At the DFT (r2SCAN) level, Pd4Pt5Zn2 (C2/m) shows an ωp of 3.96 eV, a square root of the mean-square Fermi velocity of 2.80 ×10⁵ m/s, a ρλ of 10.3 ×10⁻¹⁶ Ω m², a minimum plasma energy ħω_p of 2.77 eV, a maximum plasma frequency of 5.42 eV and a ρλ along the most favorable axis of 6.04 ×10⁻¹⁶ Ω m².
At the DFT (r2SCAN) level, rhombohedral Na4ZnAs2 (#166) (-2.4% biaxial strain in (0001), no Poisson relaxation) shows a frequency of the lowest Γ-point optical mode (negative values denote imaginary frequencies) of 41.82 1/cm.
At the DFT (r2SCAN) level, monoclinic La4In (#14) shows a C46 of -9.8 GPa.
At the vdW-DF3-opt2 level, geikielite (MgTiO3) shows a shear modulus (isotropic average) of 89.7 GPa, an E (polycrystalline average) of 229 GPa, a Poisson's ratio (polycrystalline average) of 0.276, a C11 of 326 GPa, a C12 of 138 GPa and a C13 of 88.8 GPa.
According to DFT (LDA), cubic Ca3GaO (#221) (under biaxial strain of -1.6% in the (001) plane) has a mean density of states in a window of roughly ±0.2 eV centred on EF of 0.750 states/eV per atom.
At the r²SCAN + spin-orbit coupling level, free holes in rhombohedral Ba4Se3S (#166) shows a maximum S²σ/τ at room temperature of 13 ×10¹⁰ W/(m K² s), a maximum S²σ/τ at 600 K of 27 ×10¹⁰ W/(m K² s) and a maximum S²σ/τ at 900 K of 39 ×10¹⁰ W/(m K² s).
At the DFT (r2SCAN) level, CaHgNi4 (F-43m) shows a net magnetic moment μ of 0.2 Bohr magnetons per atom.
According to DFT (r2SCAN), orthorhombic PtGeTe (#31) has a total DOS at the Fermi energy calculated with SOC of 0.12 per eV per atom.
According to DFT (r2SCAN), Pd2Ag2AuIn2 (C2/m) has an interband contribution to ε2 at 3 eV of 9.3 and an interband contribution to ε2 at 5 eV of 4.6.
At the hybrid DFT (HSE06) level, triclinic Lu4Zr3O12 (#1) shows a high-frequency dielectric constant ε∞ of 4.06, a n of 2.01, a Δn of 0.042, a below-gap reflectance of 0.113 and an electronic polarisability of 29.0 Å³ per formula unit.
According to DFT (r2SCAN), monoclinic HfZr2Ni2Pd2Sb4 (#6) has a G of 38.9 GPa, an E-modulus of 105 GPa, a Poisson coefficient of 0.35, a mass density of 8.92 g cm⁻³ and a bulk modulus (K) of 112 GPa.
According to r²SCAN+rVV10, triclinic CsLiPb2Cl6 (#1) has an E above hull of 88 meV atom⁻¹, an atomization energy per atom of 3.35 eV/atom, a mass density of 4.16 g cm⁻³ and a SOC-corrected formation energy of -1.644 eV/atom.